Simulation summary

compound	symmetry	system	method	remark	result
GaGe2P	#122	-	r2SCAN+SOC	-	mean electron mass 0.15 m_e
TaRu2Be	Fm-3m	-	r2SCAN	-	interband ε2 (3 eV) 18; interband ε2 (5 eV) 12
Pd3InP	#1	-	r2SCAN	metallic, and in good metals electrons carry most of the heat	bulk over shear modulus 4.28; longitudinal sound speed 3.92 km/s; transverse sound speed 1.65 km/s; mean sound speed 1.87 km/s; Debye temperature 217 K; minimum lattice thermal conductivity 0.61 W/(m K)
Ga2ThBr6	#58	-	r2SCAN+rVV10 shifted to the HSE06 gap	-	onset of direct absorption at 1 per μm 3.99 eV; calculated onset above band gap 0.44 eV; onset of direct absorption at 10 per μm 4.31 eV; direct absorption at 589 nm 0.00 per μm; efficiency of an ideal solar cell 0.5 μm thick by direct absorption 0.1 %
K2PdF4	C2/m	holes	r2SCAN with spin–orbit coupling	The holes are so heavy that they may hop rather than move in bands, which the calculation assumes	Seebeck coefficient at 900 K (doping 1e+18 per cm³) 899 μV/K; Seebeck coefficient at 900 K (doping 1e+19 per cm³) 700 μV/K; Seebeck coefficient at 900 K (doping 1e+20 per cm³) 502 μV/K; Seebeck coefficient at 900 K (doping 1e+21 per cm³) 303 μV/K
HfZrNi2Cu2In2	#115	-	r2SCAN	-	shear modulus 59.1 GPa; Young's modulus 156 GPa; Poisson ratio 0.32; density 9.86 g/cm³; hydrostatic bulk modulus 145 GPa; universal anisotropy index 0.91
Sr2CaGa2	R-3m	-	r2SCAN	-	bulk modulus 29 GPa
amorphous Si40Al25Ge22B13 oxide	-	-	r2SCAN+rVV10	a learned potential made the glass; the cells have voids	harmonic heat capacity (100 K) 0.256 J/(g K); harmonic heat capacity (150 K) 0.392 J/(g K); harmonic heat capacity (200 K) 0.505 J/(g K); harmonic heat capacity (250 K) 0.599 J/(g K); harmonic heat capacity (300 K) 0.677 J/(g K); harmonic heat capacity (400 K) 0.794 J/(g K)
Cd4HgS3Te2	R3m	+2.25% shear strain between [11-20] and [1-100]	Stillinger-Weber (force field)	-	lowest optical phonon at the zone centre (negative if imaginary) 35.11 cm⁻¹
potassium tetrachlorostannate(II)	#9	-	r2SCAN	-	shear modulus 6 GPa; Young's modulus 16 GPa
sodium phosphate dibasic	#4	-	HSE06	-	calculated least direct gap 6.82 eV; calculated band gap with spin-orbit coupling 6.76 eV
Ba3GeO5	#215	-	r2SCAN	-	shear modulus (Hill average) 25.55 GPa; Young's modulus (Hill average) 69.06 GPa; elastic constant C11 101.2 GPa; elastic constant C12 65.59 GPa; elastic constant C44 32.53 GPa
Rh2Au3	I4/mmm	-	HSE06	-	net moment 0.54 μB/atom
HfN on GaP(001)	-	-	r2SCAN	-	interface energy 1.27 J/m²
Y8PtIn2	C2/m	-	r2SCAN	-	unscreened plasma energy of free electrons 1.78 eV; least unscreened plasma energy over polarisations 1.69 eV; lowest plasmon 12.18 eV; plasmonic quality −ε1/ε2 at 633 nm 0.27; sunlight absorbed by an opaque piece 44 %; daylight through a 10 nm film 32 %
Cr3NiB2	#42	-	r2SCAN	-	elastic constant (C11) 415 GPa; elastic constant (C12) 144 GPa; elastic constant (C13) 158 GPa; elastic constant (C22) 462 GPa; elastic constant (C23) 107 GPa; elastic constant (C33) 466 GPa
iron trialuminide	#63	-	r2SCAN	-	bulk modulus 112 GPa
Ru2Pt	P-3m1	-	r2SCAN	-	field gradient Vzz (Ru) 1.94 ×10²¹ V/m²; field gradient's asymmetry (Ru) 0.00; quadrupole coupling size (Ru) 21.6 MHz; highest NQR line (Ru) 6.48 MHz
Ag8In3(100) surface	#12	9.0 Å thick film	r2SCAN	-	mean distance to the nearest neighbour 2.865 Å; distance between the film's outermost nuclei 8.162 Å; shortest distance between two atoms 2.793 Å
Ba3MgZn3	Cmcm	-	r2SCAN	-	energy of formation -0.14 eV/atom
Y3Pd4Ge4	#71	-	r2SCAN	-	absorption of a small sphere in water (400 to 700 nm) 22 μm²/μm³; absorption of a small sphere in water (700 to 1350 nm) 8.0 μm²/μm³
MgGaAs	#5	-	r2SCAN	-	shear modulus 29.3 GPa; Young's modulus 74.5 GPa; Poisson ratio 0.27; density 4.18 g/cm³; hydrostatic bulk modulus 54.3 GPa; universal anisotropy index 0.35
CaAgAs	#189	-	r2SCAN	-	mean phonon frequency (Ca) 176 cm-1; mean phonon frequency (Ag) 81 cm-1; mean phonon frequency (As) 144 cm-1
V6CrFe2	#164	-	r2SCAN	-	field gradient Vzz (Cr) -0.38 ×10²¹ V/m²; field gradient's asymmetry (Cr) 0.00; quadrupole coupling size (Cr) 1.37 MHz; highest NQR line (Cr) 0.684 MHz; field gradient Vzz (Fe) 0.12 ×10²¹ V/m²; field gradient's asymmetry (Fe) 0.00